Calculated properties

r²SCAN+U predicts that NiV2O6 (space group C2/m) (at T = 300 K) has a median group velocity of heat-carrying phonons along the direction of lowest thermal conductivity of 2.1 km/s and a median phonon lifetime (heat-carrying modes, minimum-κ direction) of 2.6 ps.

DFT (r2SCAN) gives RbPd2O3 (space group R-3m) (at T = 600 K) a κ-weighted median phonon group velocity for transport along the most conductive direction of 1.9 km/s and a median heat-carrier lifetime in the most thermally conductive direction of 3.2 ps.

r²SCAN+rVV10 gives MnSnSe4 (space group P2/m) (at T = 300 K) a κ-weighted median phonon group velocity for transport along the most conductive direction of 2.0 km/s and a median heat-carrier lifetime in the most thermally conductive direction of 20 ps.

DFT (r2SCAN) gives BiScO4 (space group Cmmm) (at T = 600 K) a median group velocity of heat-carrying phonons along the direction of lowest thermal conductivity of 2.3 km/s and a median phonon lifetime (heat-carrying modes, minimum-κ direction) of 7.2 ps.

r²SCAN+rVV10 predicts that 1T-PtSe2 (space group P-3m1) (at T = 600 K) has a median group velocity of heat-carrying phonons along the direction of lowest thermal conductivity of 0.68 km/s and a median phonon lifetime (heat-carrying modes, minimum-κ direction) of 20 ps.

r²SCAN+rVV10 gives VWSe2S2 (space group P-6m2) (at T = 600 K) a median group velocity of heat-carrying phonons along the direction of lowest thermal conductivity of 1.4 km/s and a median phonon lifetime (heat-carrying modes, minimum-κ direction) of 31 ps.

r²SCAN+rVV10 predicts that K2Sc2SnS6 (space group C2/m) (at T = 600 K) has a median group velocity of heat-carrying phonons along the direction of lowest thermal conductivity of 1.7 km/s and a median phonon lifetime (heat-carrying modes, minimum-κ direction) of 4.5 ps.

DFT (r2SCAN) gives Nd2Ta2O7Cl2 (space group C2/m) (at T = 300 K) a median group velocity of heat-carrying phonons along the direction of lowest thermal conductivity of 1.9 km/s and a median phonon lifetime (heat-carrying modes, minimum-κ direction) of 17 ps.

DFT (r2SCAN) gives UO2Cl2 (space group Pnma) (at T = 300 K) a κ-weighted median phonon group velocity for transport along the most conductive direction of 1.6 km/s.

DFT (r2SCAN) gives Ti6O11(OH)2 (space group C2/m) (at T = 300 K) a median group velocity of heat-carrying phonons along the direction of lowest thermal conductivity of 2.1 km/s.

DFT (r2SCAN) gives SrTb2S4 (space group Pnma) (at T = 600 K) a median group velocity of heat-carrying phonons along the direction of lowest thermal conductivity of 1.5 km/s and a median phonon lifetime (heat-carrying modes, minimum-κ direction) of 6.2 ps.

DFT (r2SCAN) predicts that Sr2InRh3O8 (space group R3m) (at 300 K) has a median group velocity of heat-carrying phonons along the direction of lowest thermal conductivity of 2.8 km/s and a median phonon lifetime (heat-carrying modes, minimum-κ direction) of 6.3 ps.

r²SCAN+rVV10 gives GeSe (space group R-3m) (at T = 300 K) a median group velocity of heat-carrying phonons along the direction of lowest thermal conductivity of 1.3 km/s and a median phonon lifetime (heat-carrying modes, minimum-κ direction) of 64 ps.

DFT (r2SCAN) gives NaCdAlF6 (space group Pnma) (at T = 300 K) a κ-weighted median phonon group velocity for transport along the most conductive direction of 1.9 km/s and a median heat-carrier lifetime in the most thermally conductive direction of 2.3 ps.

r²SCAN+rVV10 gives PdSiSe3 (space group C2/m) (at T = 600 K) a median group velocity of heat-carrying phonons along the direction of lowest thermal conductivity of 0.88 km/s and a median phonon lifetime (heat-carrying modes, minimum-κ direction) of 13 ps.

DFT (r2SCAN) predicts that CaTaSbO6 (space group P-31c) (at 300 K) has a median group velocity of heat-carrying phonons along the direction of lowest thermal conductivity of 1.5 km/s and a median phonon lifetime (heat-carrying modes, minimum-κ direction) of 14 ps.